Calculated properties

r2SCAN+rVV10 gives CoCs2F6Pd [Fm-3m, #225] a magnetic moment per atom of 0.10 Bohr magnetons per atom. r2SCAN gives Na2PbS2 [P-3m1, #164] a magnetic moment per atom of 0.00 Bohr magnetons per atom. r2SCAN+rVV10 predicts that ClNSr2 [R-3m, #166] has a magnetic moment per atom of 0.00 Bohr magnetons per atom. r2SCAN+rVV10 predicts that BiSnTe [P4/nmm] has a magnetic moment per atom of 0.00 Bohr magnetons per atom.